Simulation summary

PET-OMat-S (machine-learned potential) run on Al3RhRu5Ti3 (P4mm) finished: unit cell volume (12 atoms) = 169.6 Å³, volume per atom = 14.13 Å³